First-principles data

At the LAK level, L12 PtNi3 (Pm-3m, no. 221) shows a unit-cell volume (4 atoms) of 50.19 Å³.
According to DFT-LDA, Ti4GaC2S (P-6m2, no. 187) has a unit-cell volume of 99.17 Å³ and a number of atoms in the cell of 8.
At the HSEsol level, In2Se (indium(I) selenide) (P-3m1, no. 164) shows a unit-cell volume of 79.58 Å³ and a number of formula units Z of 1.
According to r²SCAN, Cs3BS3 (P21/c, no. 14) has a unit-cell volume of 954.5 Å³ and a number of atoms in the cell of 28.